Simulation summary

B2Ge3O9 (C2); PBE; volume of the conventional unit cell 435.1 Å³; number of formula units Z 2
B4NPSb2 (R3m); PBEsol; volume of the conventional unit cell (hexagonal axes) 322.6 Å³; number of formula units Z 3
Cd4S3Se (P-43m); MACE-MPA-0 (machine-learned potential); volume of the conventional unit cell (8 atoms) 217.8 Å³
B20 cobalt monosilicide (P2_13); PBEsol; volume of the conventional unit cell (Z = 4) 84.32 Å³
FeGa2Ir4Zn (P4/mmm); SevenNet-l3i5 (machine-learned potential) (remark: doubtful: it relaxed to a cell whose proportions differ from the given one's by over 8%); volume of the conventional unit cell 112.2 Å³; number of atoms in the cell 8
AlN4TaZn2 (Pc); HSE06; volume of the conventional unit cell 192.8 Å³; number of formula units Z 2; volume per atom 12.05 Å³
O8Rb3ScV2 (P-3m1); r²SCAN+rVV10; volume of the conventional unit cell (14 atoms) 226.1 Å³; volume per atom 16.15 Å³
Co3RuTa2 (R-3m); r2SCAN; volume of the conventional unit cell (hexagonal axes, 18 atoms) 236.3 Å³
Ba2LaTaO6 (R-3); r2SCAN; volume of the conventional unit cell (hexagonal axes) 485.8 Å³; number of formula units Z 3
ZnPb2S3 (Immm); MACE-MPA-0 (machine-learned potential); volume of the conventional unit cell 281.7 Å³; number of atoms in the cell 12; volume per atom 23.48 Å³
NbTe3 (Cmcm); BEEF-vdW; volume of the conventional unit cell 446.1 Å³; number of atoms in the cell 16; volume per atom 27.88 Å³
PdTeZr (P4/nmm); r2SCAN; volume of the conventional unit cell 129.2 Å³; number of formula units Z 2; volume per atom 21.54 Å³
ThW2O8 (P-3m1); r2SCAN; volume of the conventional unit cell (11 atoms) 185.2 Å³
rhombohedral Lu6MoO12 (R-3); PBEsol; volume of the conventional unit cell (hexagonal axes, 57 atoms) 720.9 Å³; volume per atom 12.65 Å³
hexagonal palladium silicide; r2SCAN; volume of the conventional unit cell (Z = 3) 126.9 Å³
TaIr3Si2 (P4/mmm); r²SCAN+D3(BJ); volume of the conventional unit cell (6 atoms) 82.30 Å³; volume per atom 13.72 Å³